r²SCAN run on PdSeO4 in C2/c finished: unit cell volume = 368.6 Å³, number of formula units Z = 4, volume per atom = 15.36 Å³
PBE+U run on YCoF6 in P42/mcm finished: volume of the conventional unit cell (16 atoms) = 196.2 Å³
r²SCAN run on TaNi4Ir in F-43m finished: volume of the conventional unit cell = 287.0 Å³, number of formula units Z = 4
PET-MAD-S 1.6 (machine-learned potential) run on GaNiTi in P-62m finished: volume of the conventional unit cell = 122.7 Å³, number of atoms in the cell = 9
r²SCAN run on NiLaGe3 in Cmmm finished: volume of the conventional unit cell (Z = 4) = 387.6 Å³, volume per atom = 19.38 Å³
HSE run on Sn3Ca5O in I4/mcm finished: cell volume V (Z = 4) = 1024 Å³
r²SCAN run on PdTlPb2 in P4/mmm finished: conventional cell volume = 103.2 Å³, number of formula units Z = 1
r²SCAN run on VWSi4 in C2/m finished: unit cell volume (Z = 2) = 156.1 Å³
r²SCAN run on Al4N2PAs in I-42m finished: unit cell volume = 243.3 Å³, number of formula units Z = 2
r²SCAN run on InBP2O8 in I-4 finished: unit cell volume = 635.5 Å³, number of atoms in the cell = 48, volume per atom = 13.24 Å³
rVV10 run on BiTl2P2S7 in C2/c finished: conventional cell volume (Z = 8) = 2507 Å³
r2SCAN+rVV10 run on AgGe2Te3 in Immm finished: unit cell volume = 302.0 Å³, number of atoms in the cell = 12
SevenNet-0 (machine-learned potential) run on CsCl-type RhIn in Pm-3m finished: volume of the conventional unit cell (2 atoms) = 34.07 Å³
r2SCAN+D3(BJ) run on In2S2Te in R3m finished: conventional cell volume (hexagonal axes) = 378.1 Å³, number of atoms in the cell = 15, volume per atom = 25.21 Å³
r²SCAN run on TiZrScB6 in P6mm finished: volume of the unit cell = 86.40 Å³, number of atoms in the cell = 9, volume per atom = 9.600 Å³
PET-MAD-S 1.6 (machine-learned potential) run on MoPtO4 in P-1 finished: unit cell volume (24 atoms) = 260.5 Å³, volume per atom = 10.86 Å³
LDA run on OsCs2O4 in I-42m finished: unit-cell volume = 355.3 Å³, number of formula units Z = 2
r²SCAN run on Au2InAg in Pmm2 finished: unit cell volume = 75.80 Å³, number of formula units Z = 1
r²SCAN run on NiPt5GeSi2 in I-4m2 finished: unit cell volume = 276.7 Å³, number of atoms in the cell = 18
r2SCAN+SOC run on CuKTe in P63/mmc finished: unit cell volume (6 atoms) = 171.9 Å³
PBEsol+U run on MgSiSbAs in I212121 finished: volume of the unit cell = 423.5 Å³, number of atoms in the cell = 16, volume per atom = 26.47 Å³
PET-OMAD-S (machine-learned potential) run on Y3In3ZrTe8 in R-3m finished: cell volume V (hexagonal axes) = 1470 Å³, number of formula units Z = 3
r²SCAN run on NaLiTa7C6N2 in P3m1 finished: unit cell volume (Z = 1) = 204.3 Å³
r²SCAN run on CrTiC2 in P63/mmc finished: unit-cell volume (Z = 2) = 72.80 Å³
r²SCAN run on InAgGeS4 in Pna21 finished: unit-cell volume (28 atoms) = 676.2 Å³
r²SCAN run on In2SrP2 in P63/mmc finished: volume of the unit cell = 263.8 Å³, number of formula units Z = 2
GGA-PBE run on VTi3Si2Ge2 in Pmmm finished: cell volume V = 120.4 Å³, number of atoms in the cell = 8, volume per atom = 15.05 Å³
MACE-MPA-0 (machine-learned potential) run on Ti2PtNiAl2 in P-6m2 finished: conventional cell volume (6 atoms) = 88.01 Å³
r2SCAN+rVV10 run on Rh5Y7Te8 in Amm2 finished: unit cell volume (Z = 2) = 1049 Å³, volume per atom = 26.23 Å³
r2SCAN+rVV10 run on AlGe8Sb in Imm2 finished: cell volume V = 478.4 Å³, number of formula units Z = 2
GGA-PBEsol run on InNi2Pd in P4/mmm finished: unit cell volume (4 atoms) = 54.46 Å³
GGA-PBE run on PtRhO4 in Pmmm finished: cell volume V (12 atoms) = 131.5 Å³, volume per atom = 10.96 Å³